DFT results

crystal & symmetry & theory & remark & result \\
\hline
β-cristobalite-type germanium oxide & I-42d, tetragonal & DFT (r2SCAN) & - & conduction-band effective mass 0.48 m_0 \\
amorphous Zr$_{0.5}$Ti$_{0.4}$Ba$_{0.1}$O$_x$ & - & r2SCAN+rVV10 & a learned potential made the glass & high-frequency dielectric constant ε$_∞$ 4.69; ε$_s$ 24.6 \\